MgHfRhIn (No. 99), (001)-oriented surface, In-terminated, with Hf beneath | r2SCAN meta-GGA | vacuum work function: 3.77 eV
Hf$_2$Ta$_2$C$_3$ (No. 12), (100)-oriented surface, terminated by a half-occupied layer of C, with Hf beneath | r2SCAN meta-GGA | vacuum work function: 5.17 eV